Compound, Space group, Case, Method, Remark, Result
SmCe5N6, #12, -, DFT (r2SCAN), -, occupation n_2p per N atom 3.9; N 2p-band center vs. E_F (occupied states) -2.87 eV
amorphous Al57Si38Ti5 oxynitride with 37% N, -, -, a learned potential, -, mass density (ρ) 2.899 g/cc; atomic number density ρ_0 84.553 atoms/nm³; ⟨CN_cation⟩ 4.219
Nb3K2RbO9, #156, -, hybrid DFT (HSE06), -, ΔH_f -2.6 eV/atom
amorphous Al75Hf25 oxide, -, -, r2SCAN+rVV10, a learned potential made the glass, mass density (ρ) 5.11 g/cc
Nb4InC2Sb, P-6m2, -, DFT (r2SCAN), -, average Bader charge of Nb 1.29 e; average Bader charge of In -0.57 e; average Bader charge of C -1.89 e; average Bader charge of Sb -0.79 e
ZnHg2SSe2, Cmc21, -, DFT (PBEsol), -, lowest optical-branch frequency at the BZ center (negative for an imaginary mode) 25.01 1/cm; direction-averaged lattice contribution to the thermal conductivity at 300 K 1.133 W/m·K; orientation-averaged phonon thermal conductivity at 300 K for isotopically pure material 1.139 W/m·K
AlNaSi2O6 jadeite, -, at T = 300 K, DFT (r2SCAN), -, cubic force at classical thermal amplitudes (% of harmonic) 13; 100 × τ_4ph⁻¹/τ_total⁻¹ for heat-carrying modes 11; tunnelling contribution as a percentage of thermal conductivity 7
Au4Ni3, #139, under uniaxial strain of -2.4% in the [100] direction, DFT (r2SCAN), -, electronic DOS in a window of about ±0.2 eV centered on the Fermi energy 0.731 states/eV per atom; spin polarization near the Fermi level -28.28 %; largest atomic spin magnetic moment 0.697 μ_B